Calculated properties

Compound; Symmetry; Functional; Calculated Eg^G₀W₀ [eV]
IrB₃S₃; Cmc2₁, No. 36; G₀W₀@r2SCAN; 3.33